[DFT-r2SCAN] Al7Zn5Ca (Imm2): smallest zinc–zinc separation d_min = 2.57 Å, smallest aluminum–aluminum separation d_min = 2.64 Å, dNN(Zn–Al) = 2.64 Å, dNN(Ca–Al) = 3.21 Å